Computed values

According to SevenNet-0 (machine-learned potential), Al5CoRh4 [P4/mmm] has a cell volume V of 132.0 Å³ and a number of atoms in the cell of 10.
According to r²SCAN, tetragonal ClOY has a unit cell volume (Z = 2) of 101.4 Å³.
According to r2SCAN+rVV10, CuO3Se [P-1] has a cell volume V (Z = 2) of 130.0 Å³ and a volume per atom of 13.00 Å³.
According to r2SCAN+rVV10, Br4CoCuSe2 [Cc] has a unit cell volume (Z = 4) of 793.0 Å³.
At the GFN1-xTB (tight binding) level, SnSi3C2Ge2 [P3m1] shows a cell volume V of 137.2 Å³ and a number of formula units Z of 1.
At the r²SCAN level, F5SrTi [C2/c] shows a cell volume (28 atoms) of 462.6 Å³.
According to r²SCAN, cubic Br3CsPb has a cell volume (Z = 1) of 210.0 Å³.
According to PET-OMat-S (machine-learned potential), La2Li2Si2Sn [Cmc2_1] has a volume of the unit cell (28 atoms) of 640.3 Å³.
At the MACE-MPA-0 (machine-learned potential) level, AlC2SbSc4 [P-6m2] shows a volume of the unit cell (Z = 1) of 143.0 Å³.
According to PBE, CrKS2 [R-3m] has a unit cell volume (hexagonal axes) of 247.6 Å³ and a number of formula units Z of 3.
According to r²SCAN, K2Ag2F9 [C2/m] has a unit cell volume of 450.3 Å³ and a number of formula units Z of 2.
At the r²SCAN level, Ga3Ge4InO14 [R-3m] shows a unit cell volume (hexagonal axes) of 646.0 Å³ and a number of atoms in the cell of 66.
At the SevenNet-0 (machine-learned potential) level, cubic TiS2 [Fd-3m] shows a unit cell volume of 946.0 Å³, a number of formula units Z of 16 and a volume per atom of 19.71 Å³.
At the r²SCAN level, cubic perovskite AlBiO3 [Pm-3m] shows a cell volume (5 atoms) of 53.04 Å³.
According to PBEsol, GeSe2Y3 [C2/m] has a conventional cell volume of 283.9 Å³ and a number of formula units Z of 2.
According to HSE06, AsCaCdSbSr [Cmc2_1] has a unit cell volume (20 atoms) of 593.4 Å³.
According to r²SCAN, KLaO2 [R-3m] has a cell volume V (hexagonal axes) of 223.1 Å³ and a number of atoms in the cell of 12.
At the SevenNet-0 (machine-learned potential) level, LaMn3O4 [Pm-3n] shows a unit cell volume (Z = 2) of 218.9 Å³.
At the PBEsol level, SrRh4B4 [Cmmm] shows a unit cell volume (Z = 2) of 242.6 Å³.
At the r²SCAN level, Al5Ti3 [P4/mmm] shows a cell volume of 126.6 Å³ and a number of formula units Z of 1.
According to PBE, Cu2NaSe2 [I4/mmm] has a cell volume (10 atoms) of 200.2 Å³ and a volume per atom of 20.02 Å³.
At the r²SCAN level, AlBeRh [Pnma] shows a volume of the unit cell (12 atoms) of 147.4 Å³ and a volume per atom of 12.28 Å³.
At the r2SCAN+rVV10 level, ZrRh2Ni [P4/mmm] shows a unit cell volume (4 atoms) of 57.23 Å³.
According to r²SCAN, C3PTi4 [P6_3/mmc] has a unit cell volume of 181.4 Å³, a number of formula units Z of 2 and a volume per atom of 11.34 Å³.
At the r²SCAN level, BIr [P4/nmm] shows a conventional cell volume (Z = 2) of 42.72 Å³.
According to PBEsol, YHfIr2 [P4/mmm] has a unit cell volume (Z = 1) of 72.81 Å³.
At the TM level, Ni2SbSn [P-6m2] shows a unit cell volume (Z = 1) of 66.46 Å³ and a volume per atom of 16.61 Å³.
According to r²SCAN, GeHfPt [P6_3mc] has a unit-cell volume (Z = 8) of 455.5 Å³ and a volume per atom of 18.98 Å³.
At the r²SCAN level, Ga5P3Te3 [Cm] shows a cell volume V (Z = 2) of 547.4 Å³ and a volume per atom of 24.88 Å³.
According to PBEsol, AsCdNTh [R-3m] has a unit cell volume (hexagonal axes) of 485.8 Å³ and a number of atoms in the cell of 24.
At the optB88-vdW level, W5MoAl2 [P-4m2] shows a volume of the conventional unit cell of 124.6 Å³ and a number of formula units Z of 1.
At the vdW-DF3-opt2 level, 1T-NbTe2 shows a volume of the conventional unit cell of 79.79 Å³ and a number of atoms in the cell of 3.